When tetragonal Br2 Cl4 Rb2 Ti1 in I4/mmm, No. 139 is calculated with PBEsol, the volume of the conventional unit cell (Z = 2) is 514.1 Å³ and the volume per atom is 28.56 Å³. When tetragonal Cu2 Mg1 Si1 Te4 in I-42m, No. 121 is calculated with r2SCAN, the volume of the unit cell is 444.5 Å³ and the number of formula units Z is 2.